Calculated properties

According to r2SCAN, RhNi₃Ca₂Sb₄ (space group P4̄m2) has an interband ε2 at 3 eV of 8.7 and an interband ε2 at 5 eV of 7.3.

At the r2SCAN level, Al₂Pt₂CoCrTi₂ (space group Pmmm) (ε = +1.5% along [100], all other strain components zero) (remark: doubtful) shows a density of states within about 0.2 eV of the Fermi energy of 0.332 states/eV per atom, a spin polarization P close to the Fermi level of 93.74 % and a maximum spin magnetic moment on a single atom of 1.529 μB.

According to r2SCAN+SOC, holes in SrAl4O7 (space group C2/c) has a thermopower S with 1e+18 carriers/cm³ at 300 K of 686 μV K⁻¹, a thermopower S with 1e+19 carriers/cm³ at 300 K of 488 μV K⁻¹, a thermopower S with 1e+20 carriers/cm³ at 300 K of 288 μV K⁻¹ and a thermopower S with 1e+21 carriers/cm³ at 300 K of 74 μV K⁻¹.

At the LDA level, Pd₂PtIn (space group P4/mmm) shows a V/N of 15.3 A^3/atom.

At the r2SCAN+rVV10 level, Mg₂Tl₃SbTe₆ (space group C2/m) shows a V/N of 30.4 A^3/atom.

At the r2SCAN+rVV10 level, Sr2MnGaSe5 (space group Cmc21) shows a saturation magnetisation μ_0M_s of 0.21 T and a degree of spin polarisation at the Fermi energy of 100 %.

At the r2SCAN level, the (10-10) surface of Mg2SbN (space group P63/mmc) shows a work function φ of 3.90 eV.

At the r2SCAN+U level, Sn₂CrBa₃O₉ (space group C2/m) shows an enthalpy of formation of -2.53 eV atom⁻¹.

According to r2SCAN, NbRuPtCu (space group Pmmm) has a 4d orbital population per Nb atom (occupied states) of 4.1, a barycentre of the filled part of the Nb 4d band referenced to the Fermi energy of -3.71 eV, a 4d orbital population per Ru atom (occupied states) of 7.4, a barycentre of the filled part of the Ru 4d band referenced to the Fermi energy of -2.82 eV, a 5d orbital population per Pt atom (occupied states) of 8.9 and a barycentre of the filled part of the Pt 5d band referenced to the Fermi energy of -4.27 eV.

At the GW (G₀W₀@r2SCAN) level, SnP₂O₆F₂ (space group P3̄) shows a calculated VBM–CBM gap of 8.40 eV.

At the the study of doping limits (r2SCAN+rVV10, against HSE06's band edges) level, Zn₃BaS₄ (space group P3₁21) shows a VBM-referenced Fermi energy at the hole-doping limit of 0.16 eV and an n-type doping limit (E_CBM − EF) of 0.37 eV.

At the r2SCAN level, InZnIrCa (space group C2/m) shows an unscreened Drude plasma energy of 4.16 eV, a minimum Drude plasma frequency over polarization directions of 2.66 eV, a lowest plasmon energy ħω_pl of 12.50 eV, a −ε1/ε2 at 633 nm of 0.28, an opaque-surface solar absorptance α_sol of 40 % and a visible transmittance T_vis at a film thickness of 10 nm of 29 %.

At the r2SCAN+rVV10 with HSE06 band edges level, a hydrogen interstitial in Ge₄Se₃S (space group P1̄) (defect formation energy minimized over growth conditions) shows an E_f(q = -1, EF = E_VBM) of 2.36 eV.

At the r2SCAN+rVV10 level, In2ZrSe3 (space group P21/m) shows a ρ_calc of 5.68 g/cc, an energy above the convex hull of competing phases of 38 meV/atom and a cohesive energy of the solid of 4.18 eV atom⁻¹.

According to r2SCAN+U, V₅Mg₂O₈ (space group P4₂/mmc) has a V/N of 10.0 A^3/atom.

According to r2SCAN+SOC, holes in Rb2BaMo2O8 (space group R-3m) (remark: The holes are so heavy that they may hop rather than move in bands, which the calculation assumes) has a thermopower S with 1e+18 carriers/cm³ at 600 K of 837 μV K⁻¹, a thermopower S with 1e+19 carriers/cm³ at 600 K of 639 μV K⁻¹, a thermopower S with 1e+20 carriers/cm³ at 600 K of 441 μV K⁻¹ and a thermopower S with 1e+21 carriers/cm³ at 600 K of 246 μV K⁻¹.